Simulation summary

Crystal; Space group; Functional; Result
rhombohedral N3TaW2; R32, rhombohedral; MACE-MPA-0 (machine-learned potential); "unit cell volume (hexagonal axes) 182.8 Å³; number of formula units Z 3; volume per atom 10.15 Å³"
VF3; Pm-3m; r²SCAN; "unit cell volume 56.84 Å³; number of atoms in the cell 4"
rhombohedral Re2TiW; R-3m, rhombohedral; PBEsol; "cell volume V (hexagonal axes, 24 atoms) 358.6 Å³; volume per atom 14.94 Å³"
tetragonal ordered Sn0.5Ge0.25Si0.25Te2; P-42m, tetragonal; LDA; "cell volume (12 atoms) 368.3 Å³; volume per atom 30.70 Å³"
Lu3Au3Sb4; P63mc; r²SCAN; "unit cell volume 531.4 Å³; number of formula units Z 2"
trigonal CoIO6Sr; P312, trigonal; PBEsol; "cell volume V 118.1 Å³; number of formula units Z 1"
hexagonal BNi6Si2; P-62m, hexagonal; PBE; unit-cell volume (Z = 1) 93.06 Å³
orthorhombic GaLaPtSi; Cmcm, orthorhombic; mBEEF; unit cell volume (16 atoms) 321.5 Å³
orthorhombic Ge3PbSi2; Imm2, orthorhombic; PBEsol; unit cell volume (Z = 2) 290.2 Å³
MgHfPt2Sb2; I-42d; r²SCAN; "volume of the conventional unit cell (Z = 4) 509.3 Å³; volume per atom 21.22 Å³"
monoclinic Br2Ca2O; P21/c, monoclinic; r²SCAN; "conventional cell volume 493.8 Å³; number of formula units Z 4"
Cs4Pb4I7Cl5; Pm; r²SCAN; "cell volume V 847.5 Å³; number of formula units Z 1"
monoclinic GeSSe; P21/c, monoclinic; r²SCAN; conventional cell volume (Z = 4) 329.9 Å³
hexagonal Mo5N7W2; P-6m2, hexagonal; PET-OMat-S (machine-learned potential); "unit cell volume 143.3 Å³; number of atoms in the cell 14; volume per atom 10.23 Å³"
trigonal O6SbScTi; P321, trigonal; r2SCAN+rVV10; "cell volume V 294.3 Å³; number of atoms in the cell 27"
monoclinic AlBaGeHgZn; C2, monoclinic; r²SCAN; volume of the conventional unit cell (10 atoms) 234.5 Å³
Pb2BeS3; Immm; MACE-MPA-0 (machine-learned potential); "conventional cell volume 261.7 Å³; number of formula units Z 2"
Mo2TaSi3; Amm2; r2SCAN+SOC; "volume of the conventional unit cell 175.8 Å³; number of formula units Z 2"
monoclinic C3Ca2; C2/m, monoclinic; r²SCAN; conventional cell volume (Z = 2) 145.3 Å³
monoclinic Br6CsSnTi; C2, monoclinic; r2SCAN+U+rVV10; "unit-cell volume 679.3 Å³; number of formula units Z 2; volume per atom 37.74 Å³"
orthorhombic MoO9W2; Cmmm, orthorhombic; PW91; "volume of the unit cell 368.7 Å³; number of atoms in the cell 24"
tetragonal ordered Sc0.875Al0.125N; P4/mmm, tetragonal; SG4; "cell volume V 174.0 Å³; number of atoms in the cell 16; volume per atom 10.87 Å³"
CsRbNaSb; P-3m1; HSEsol; volume of the unit cell (8 atoms) 335.8 Å³
TaNbAs2; Imm2; PET-OMat-S (machine-learned potential); "cell volume 142.0 Å³; number of formula units Z 2; volume per atom 17.75 Å³"